Calculated properties

According to GGA-PBEsol, Nb2TaRh (P4/mmm) has a frequency of the lowest Γ-point optical mode (negative values denote imaginary frequencies) of 116.7 1/cm. At the PET-OMat-S (machine-learned potential) level, In5N2As3 (I-4m2) shows a frequency of the lowest Γ-point optical mode (negative values denote imaginary frequencies) of 39.34 1/cm. According to MACE-MPA-0 (machine-learned potential), Ir2AgAuSn8 (I4/mmm) (+4.5% shear strain between [001] and [100]) has a frequency of the lowest Γ-point optical mode (negative values denote imaginary frequencies) of 53.96 1/cm. At the SevenNet-l3i5 (machine-learned potential) level, Ru4CuAl3 (R-3m) shows a frequency of the lowest Γ-point optical mode (negative values denote imaginary frequencies) of 103.5 1/cm. According to r²SCAN, Y6Zn4AlGa (C2/m) has a frequency of the lowest Γ-point optical mode (negative values denote imaginary frequencies) of 70.79 1/cm. At the HSE level, Sb3Te2 (R-3m) shows a frequency of the lowest Γ-point optical mode (negative values denote imaginary frequencies) of 37.76 1/cm. At the rVV10 level, C14H22Cl2Cu2N4O2 (P-1) (at 6 GPa) (remark: doubtful: the cell isn't fully relaxed) shows a frequency of the lowest Γ-point optical mode (negative values denote imaginary frequencies) of 43.46 1/cm. According to HSE, WNi (Pmma) has a frequency of the lowest Γ-point optical mode (negative values denote imaginary frequencies) of 44.88 1/cm. At the PET-OMat-S (machine-learned potential) level, TiAgAl2 (P4mm) shows a frequency of the lowest Γ-point optical mode (negative values denote imaginary frequencies) of 102.4 1/cm. At the r²SCAN level, La4Sc4SeS (C2/m) (on the lattice of La4Al4SeS) shows a frequency of the lowest Γ-point optical mode (negative values denote imaginary frequencies) of -62.62 1/cm. According to r²SCAN, HfTi2Pt4As4 (I-42m) has a frequency of the lowest Γ-point optical mode (negative values denote imaginary frequencies) of 86.85 1/cm, a mean κ_lat (T = 300 K) of 8.445 W/mK, a basal-plane (⊥ c) lattice thermal conductivity at T = 300 K of 8.632 W/mK, a κL along the c axis at 300 K of 8.070 W/mK and a direction-averaged lattice contribution to the thermal conductivity at 300 K with every element isotopically pure of 8.496 W/mK. At the r²SCAN level, SrPtTe (I41md) (on the lattice of BaPtTe) shows a frequency of the lowest Γ-point optical mode (negative values denote imaginary frequencies) of 21.34 1/cm. According to GGA-PBEsol, Y3Zn2Si (P4/mmm) (on the lattice of Y3Zn2Ga) has a frequency of the lowest Γ-point optical mode (negative values denote imaginary frequencies) of 66.38 1/cm. According to HSEsol, Nb5Mo (Cmmm) (remark: doubtful: differences from other cells or methods may come from unequal k-meshes, smearings or other settings) has a frequency of the lowest Γ-point optical mode (negative values denote imaginary frequencies) of 119.4 1/cm. At the HSE06+D3(BJ) level, LaSc2F3At6 (Cm) (on the lattice of LaY2F3At6) shows a frequency of the lowest Γ-point optical mode (negative values denote imaginary frequencies) of -95.33 1/cm. At the GGA-PBEsol level, silicon carbide (Imm2) (+3% biaxial strain in the (001) plane) shows a frequency of the lowest Γ-point optical mode (negative values denote imaginary frequencies) of 308.4 1/cm. At the r²SCAN level, La6AsP3Se2 (C2) shows a frequency of the lowest Γ-point optical mode (negative values denote imaginary frequencies) of 91.39 1/cm. According to r²SCAN, Ni3Cu (P4/mmm) has a frequency of the lowest Γ-point optical mode (negative values denote imaginary frequencies) of 148.6 1/cm. At the GGA-PBEsol level, BeCuAgGeS4 (I-4) shows a frequency of the lowest Γ-point optical mode (negative values denote imaginary frequencies) of 68.23 1/cm. According to GGA-PBEsol, CaVZnF6 (P312) (on the lattice of SrVZnF6) has a frequency of the lowest Γ-point optical mode (negative values denote imaginary frequencies) of 126.3 1/cm. According to PET-MAD-S 1.6 (machine-learned potential), TaNb3Ni2 (Amm2) (-1.6% biaxial strain in the (100) plane) has a frequency of the lowest Γ-point optical mode (negative values denote imaginary frequencies) of 104.5 1/cm. According to GGA-PBEsol, CsKPdC2 (P3m1) has a frequency of the lowest Γ-point optical mode (negative values denote imaginary frequencies) of 34.86 1/cm. According to GGA-PBEsol, MgZnSSe (P63mc) (at 2 GPa) has a frequency of the lowest Γ-point optical mode (negative values denote imaginary frequencies) of 37.26 1/cm, a mean κ_lat (T = 300 K) of 11.12 W/mK, a basal-plane (⊥ c) lattice thermal conductivity at T = 300 K of 12.94 W/mK, a κL along the c axis at 300 K of 7.476 W/mK and a direction-averaged lattice contribution to the thermal conductivity at 300 K with every element isotopically pure of 11.55 W/mK. At the r²SCAN level, MgHgZn2S4 (R3m) (+2.4% biaxial strain in the (0001) plane, other dimensions held) shows a frequency of the lowest Γ-point optical mode (negative values denote imaginary frequencies) of 31.93 1/cm. According to r²SCAN, CoAlGe (P4/nmm) (+2% biaxial strain in the (110) plane) has a frequency of the lowest Γ-point optical mode (negative values denote imaginary frequencies) of 140.0 1/cm. According to GGA-PBEsol, SrAgSCl (P4/nmm) (+2.4% uniaxial strain along [001]) has a frequency of the lowest Γ-point optical mode (negative values denote imaginary frequencies) of 42.75 1/cm. At the r²SCAN level, Sn3Si6C (Imm2) (+3% biaxial strain in the (001) plane) shows a frequency of the lowest Γ-point optical mode (negative values denote imaginary frequencies) of -176.0 1/cm. According to HSE, NbAuIn2 (P4/mmm) has a frequency of the lowest Γ-point optical mode (negative values denote imaginary frequencies) of 77.80 1/cm. According to r²SCAN, SiGe (R-3m) has a frequency of the lowest Γ-point optical mode (negative values denote imaginary frequencies) of 60.52 1/cm. According to r²SCAN, Mg2LaZn2 (I4/mmm) (-3% biaxial strain in the (110) plane, other dimensions held) has a frequency of the lowest Γ-point optical mode (negative values denote imaginary frequencies) of 103.1 1/cm. According to PET-OMAD-S (machine-learned potential), Ni2Ga2Al (P-3m1) (+0.5% biaxial strain in the (0001) plane) has a frequency of the lowest Γ-point optical mode (negative values denote imaginary frequencies) of 139.5 1/cm. At the GGA-PBEsol level, iron monosilicide (P6/mmm) shows a frequency of the lowest Γ-point optical mode (negative values denote imaginary frequencies) of 175.8 1/cm.